DFT results

[r²SCAN] BaAl2GeO6 [C2/c, No. 15]: per-atom electron population of the occupied Ge(4p) states = 1.0, DOS-weighted average of E − E_VBM over occupied Ge 4p states = -3.80 eV, per-atom electron population of the occupied O(2p) states = 5.2, DOS-weighted average of E − E_VBM over occupied O 2p states = -1.91 eV